{"formula": "glassy (La2O3)0.786(SiO2)0.214", "xc": "r²SCAN+rVV10", "remark": "a learned potential made the glass; this method failed its lab check; its conductivities tend to be low", "AF thermal conductivity at 100 K [W/(m·K)]": 0.424, "AF thermal conductivity at 150 K [W/(m·K)]": 0.545, "AF thermal conductivity at 200 K [W/(m·K)]": 0.620, "AF thermal conductivity at 250 K [W/(m·K)]": 0.669, "AF thermal conductivity at 400 K [W/(m·K)]": 0.738, "AF thermal conductivity at 500 K [W/(m·K)]": 0.757}
{"formula": "amorphous Al46Ba20Mg19Si15 oxynitride with 16% N", "xc": "r²SCAN+rVV10", "remark": "a learned potential made the glass; this method failed its lab check; its conductivities tend to be low", "AF thermal conductivity at 100 K [W/(m·K)]": 0.370, "AF thermal conductivity at 150 K [W/(m·K)]": 0.544, "AF thermal conductivity at 200 K [W/(m·K)]": 0.668, "AF thermal conductivity at 250 K [W/(m·K)]": 0.756, "AF thermal conductivity at 400 K [W/(m·K)]": 0.900, "AF thermal conductivity at 500 K [W/(m·K)]": 0.946}
{"formula": "amorphous Si82Ge10Ca8 oxide", "xc": "r²SCAN+rVV10", "remark": "a learned potential made the glass; the cells have voids; this method failed its lab check; its conductivities tend to be low", "AF thermal conductivity at 100 K [W/(m·K)]": 0.448, "AF thermal conductivity at 150 K [W/(m·K)]": 0.610, "AF thermal conductivity at 200 K [W/(m·K)]": 0.720, "AF thermal conductivity at 250 K [W/(m·K)]": 0.798, "AF thermal conductivity at 400 K [W/(m·K)]": 0.936, "AF thermal conductivity at 500 K [W/(m·K)]": 0.986}
{"formula": "glassy Ge45Sb25Te30", "xc": "r²SCAN+rVV10", "remark": "a learned potential made the glass; this method failed its lab check; its conductivities tend to be low", "AF thermal conductivity at 100 K [W/(m·K)]": 0.152, "AF thermal conductivity at 150 K [W/(m·K)]": 0.160, "AF thermal conductivity at 200 K [W/(m·K)]": 0.163, "AF thermal conductivity at 250 K [W/(m·K)]": 0.164, "AF thermal conductivity at 400 K [W/(m·K)]": 0.166, "AF thermal conductivity at 500 K [W/(m·K)]": 0.166}